At the mBEEF level, VAl₄ (Im3̄m) shows a unit cell volume (10 atoms) of 196.4 Å³.

At the r2SCAN+rVV10 level, SrCaSnGeSe₄ (P1) shows a unit cell volume of 662.4 Å³ and a number of formula units Z of 3.

At the PET-OMat-S (machine-learned potential) level, TlNaCu2Se2 (P-3m1) shows a unit cell volume of 134.2 Å³, a number of formula units Z of 1 and a volume per atom of 22.37 Å³.

According to GGA-PBE, LiLaAl₂B₆ (I4/mmm) has a unit cell volume (Z = 4) of 502.8 Å³.

According to r²SCAN, Pd₄SiGe₃ (I4mm) has a unit cell volume of 245.8 Å³, a number of formula units Z of 2 and a volume per atom of 15.36 Å³.

At the r2SCAN+rVV10 level, CdAs2 (Pna21) shows a unit cell volume of 324.6 Å³ and a number of formula units Z of 4.

At the MACE-MPA-0+D3(BJ) (machine-learned potential) level, YSc2InN4 (I-4m2) shows a unit cell volume of 198.4 Å³, a number of atoms in the cell of 16 and a volume per atom of 12.40 Å³.

According to GGA-PBE, TiMg (Pm-3m) has a unit cell volume (Z = 1) of 38.03 Å³.

According to rigid-ion Morse (force field), Sr₂ZrTiO₆ (Fm3̄m) has a unit cell volume (40 atoms) of 525.8 Å³.

At the GGA-PBEsol level, ordered TiIn₀.₅Al₀.₅ (P4/mmm) shows a unit cell volume of 68.34 Å³ and a number of atoms in the cell of 4.

According to r²SCAN, Ta₃MoGa₂C₂ (P3m1) has a unit cell volume of 111.7 Å³ and a number of atoms in the cell of 8.

At the PET-OMat-S+D3(BJ) (machine-learned potential) level, Sn3Zr2SSe9 (P3m1) shows a unit cell volume (Z = 1) of 373.6 Å³.